crystal & symmetry & method & result \\
\hline
Yb3Pd & Pnma & DFT-r2SCAN & mean Bader basin volume (Yb) 25.0 Å³; mean Bader basin volume (Pd) 36.9 Å³ \\
InAu$_{5}$Sb$_{2}$ & #11 & DFT-r2SCAN & mean Bader basin volume (Au) 21.6 Å³; mean Bader basin volume (In) 22.9 Å³; mean Bader basin volume (Sb) 23.1 Å³ \\
CoNi3 & I4/mmm & DFT-r2SCAN & mean Bader basin volume (Co) 10.3 Å³; mean Bader basin volume (Ni) 10.7 Å³ \\
Ta$_{3}$Si$_{2}$ & #127 & DFT-r2SCAN & mean Bader basin volume (Ta) 15.3 Å³; mean Bader basin volume (Si) 16.1 Å³ \\
InPtDy & #189 & DFT-r2SCAN & mean Bader basin volume (Dy) 16.5 Å³; mean Bader basin volume (Pt) 27.0 Å³; mean Bader basin volume (In) 20.9 Å³ \\
Li2CeThTe4 & P2/m & r2SCAN+rVV10 & mean Bader basin volume (Li) 4.3 Å³; mean Bader basin volume (Ce) 22.9 Å³; mean Bader basin volume (Th) 25.0 Å³; mean Bader basin volume (Te) 45.7 Å³ \\
IrMnCuS$_{4}$ & #74 & DFT-r2SCAN & mean Bader basin volume (Cu) 13.8 Å³; mean Bader basin volume (Mn) 9.3 Å³; mean Bader basin volume (Ir) 15.3 Å³; mean Bader basin volume (S) 20.1 Å³ \\
KLaTe4 & P4/nbm & r2SCAN+rVV10 & mean Bader basin volume (K) 22.2 Å³; mean Bader basin volume (La) 23.0 Å³; mean Bader basin volume (Te) 42.0 Å³ \\